Crystal, Space group, Functional, Unit-cell volume (32 atoms) [Å³], Volume per atom [Å³]
SrGaTaSe5, C2/c, mBEEF, 877.3, 27.42